{"formula": "rhombohedral Na2CaMnBr6", "sg": "R3", "xc": "r2SCAN+U+rVV10", "magnetic moment [μB per atom]": 0.00}
{"formula": "hexagonal CoSn", "sg": "P6_3/mmc", "xc": "r2SCAN", "remark": "the magnetic order is undecided", "magnetic moment [μB per atom]": 0.00}
{"formula": "monoclinic ZnAl2Se4", "sg": "Cm", "xc": "r2SCAN", "magnetic moment [μB per atom]": 0.00}
{"formula": "LiUFe4Sb4", "sg": "Cmmm", "xc": "optB88-vdW", "magnetic moment [μB per atom]": 1.14}